double perovskite Ba2MnReO6
functional: r²SCAN
volume of the conventional unit cell (40 atoms): 544.0 Å³

La2O2Te (space group I4/mmm)
functional: SevenNet-l3i5+D3(BJ) (machine-learned potential)
conventional cell volume (Z = 2): 217.4 Å³

AuSbSe (space group Pmn21, No. 31)
functional: r2SCAN+rVV10
unit-cell volume (Z = 2): 153.7 Å³

MoCrP4 (space group Cm, No. 8)
functional: HSE06
conventional cell volume: 159.1 Å³
number of atoms in the cell: 12

MnFeIr4 (space group P4/mmm, No. 123)
functional: r²SCAN
unit-cell volume: 81.90 Å³
number of atoms in the cell: 6

CrMn3Te8 (space group R-3m, No. 166)
functional: r2SCAN+rVV10
conventional cell volume (hexagonal axes): 973.5 Å³
number of formula units Z: 3

1T-PdSe2
functional: HSE12s
volume of the unit cell: 60.49 Å³
number of formula units Z: 1

tetragonal SnP
functional: r²SCAN
cell volume V: 89.52 Å³
number of formula units Z: 2